Calculated properties

r2SCAN+rVV10 run on NaPtAsS2 (P2_1, No. 4) finished: volume of the unit cell (Z = 2) = 215.0 Å³
PBEsol run on NdSeF (P4/nmm, No. 129) finished: cell volume (6 atoms) = 112.0 Å³, volume per atom = 18.67 Å³
rVV10 run on VW3S4Se4 (Imm2, No. 44) finished: volume of the conventional unit cell = 476.5 Å³, number of formula units Z = 2
HSE06+D3 run on lithium thallium oxide (LiTlO) (P6_3mc, No. 186) finished: unit cell volume = 97.17 Å³, number of atoms in the cell = 6
r2SCAN+rVV10 run on Ba4InSbO8 (Cmmm, No. 65) finished: unit-cell volume (28 atoms) = 459.8 Å³, volume per atom = 16.42 Å³
r2SCAN+rVV10 run on CdI2-type Zn(OH)2 finished: unit cell volume (5 atoms) = 39.50 Å³, volume per atom = 7.900 Å³
r2SCAN run on wurtzite GaN (P63mc) finished: volume of the unit cell (Z = 2) = 45.48 Å³, volume per atom = 11.37 Å³
r2SCAN run on uranium ruthenium platinum silicide (U2RuPt3Si4) (P-4m2, No. 115) finished: unit cell volume (10 atoms) = 171.6 Å³, volume per atom = 17.16 Å³